N12 run on MoP in #187 finished: volume of the conventional unit cell = 27.73 Å³, number of formula units Z = 1, volume per atom = 13.86 Å³
r²SCAN run on Sr5Ru3 in R-3m finished: unit cell volume (hexagonal axes) = 1797 Å³, number of atoms in the cell = 48
r2SCAN+rVV10 run on Cs₃Ca₂At₂Cl₅ in #139 finished: cell volume = 875.5 Å³, number of atoms in the cell = 24
r²SCAN run on Na2VO2 in P-3m1 finished: unit-cell volume = 69.00 Å³, number of atoms in the cell = 5, volume per atom = 13.80 Å³
r2SCAN+U run on YbCo4O8 in C2/m finished: cell volume V (26 atoms) = 283.7 Å³, volume per atom = 10.91 Å³
r2SCAN+D3(BJ) run on Hf₂Sn₂S₃Te₄Se in #6 finished: volume of the conventional unit cell = 339.6 Å³, number of formula units Z = 1, volume per atom = 28.30 Å³
MACE-MPA-0 (machine-learned potential) run on Hf₂Zr₂SiN₃ in #12 (remark: doubtful) finished: unit cell volume = 217.5 Å³, number of formula units Z = 2, volume per atom = 13.60 Å³
r2SCAN+rVV10 run on NaH₃ in #12 finished: unit cell volume (Z = 2) = 106.4 Å³